Computed values

Formula	Symmetry	Theory	Shear modulus [GPa]	Young's modulus [GPa]	Poisson ratio	Density [g/cm³]	Hydrostatic bulk modulus [GPa]	Universal anisotropy index
LaPt2Al9	I41/amd	DFT (r2SCAN)	55.9	144	0.29	6.26	111	0.31
Mn2 Nb1 O24 P6 Ti3	R3, no. 146	r²SCAN+U	51.7	137	0.33	3.31	130	0.14